At the PET-OMat-S (machine-learned potential) level, a neutral missing ytterbium atom in C15b-type YbCu4In (24-atom cell, from the pure elements) shows a formation energy of 2.51 eV.